rev-vdW-DF2 predicts that SnSeTe in P3m1 has a density of states within about 0.2 eV of the Fermi energy of 0.554 states/eV per atom and a Fermi-surface average of vF of 7.341 10⁵ m/s.
r²SCAN gives B11 TiCu (applied [100]–[001] shear of +1.5%) a density of states within about 0.2 eV of the Fermi energy of 0.579 states/eV per atom, a Fermi-surface average of vF of 3.899 10⁵ m/s, a strain energy Es of 0.892 meV per atom and a σ_shear of 1.343 GPa.
HSE06 gives HfNbTi2N4 in I4/mmm a density of states within about 0.2 eV of the Fermi energy of 0.355 states/eV per atom.
HSE06 predicts that NbRh3Al2 in P4/mmm (on the lattice of NbRh3Ga2) has a density of states within about 0.2 eV of the Fermi energy of 0.258 states/eV per atom.
optB88-vdW predicts that a nanosheet of TiSnSSe3 in Cm (1L) has a density of states within about 0.2 eV of the Fermi energy of 0.236 states/eV per atom.
HSE06 predicts that the (101) surface of Mg4GaSn in P4/mmm (3.8 Å film) has a density of states within about 0.2 eV of the Fermi energy of 0.492 states/eV per atom.
WC gives W2IrPt in Cmmm a density of states within about 0.2 eV of the Fermi energy of 0.593 states/eV per atom and a Fermi-surface average of vF of 4.798 10⁵ m/s.
MS-B86bl gives PbMoF6 in R-3 a density of states within about 0.2 eV of the Fermi energy of 0.966 states/eV per atom, an electron spin polarization in an energy window around EF of 100 % and a largest atomic spin magnetic moment of 1.743 μ_B.
r²SCAN gives ScZrAuZn in P4mm a density of states within about 0.2 eV of the Fermi energy of 0.909 states/eV per atom, a Fermi-surface average of vF of 2.585 10⁵ m/s, a Drude plasma energy ħω_p averaged over directions of 3.413 eV, an unscreened plasma energy in the basal plane of 3.611 eV, a c-axis Drude plasma frequency of 2.979 eV and a ρ × λ (directional average) of 13.26 10⁻¹⁶ Ω m².
r²SCAN predicts that ReB2 in R-3m (+1.6% isotropic strain within the (10-10) plane) has a density of states within about 0.2 eV of the Fermi energy of 0.282 states/eV per atom, a strain energy Es of 9.977 meV per atom and a mean biaxial stress (tension positive) of 10.71 GPa.
r2SCAN-L gives RbRuO3 in R-3m (remark: doubtful: the average over energy may be far from the value at the Fermi level itself, and can even change the other way) a density of states within about 0.2 eV of the Fermi energy of 0.500 states/eV per atom.
BLYP predicts that the (100) surface of beta-ZrSi in Cmcm (9.3 Å film) has a density of states within about 0.2 eV of the Fermi energy of 0.778 states/eV per atom.